Simulation summary

| Crystal | Space group | Theory | Unit cell volume [Å³] | Number of formula units Z | Volume per atom [Å³] |
|---|---|---|---|---|---|
| CsNaH2I4 | I422 | GGA-PBEsol | 570.7 | 2 | 35.67 |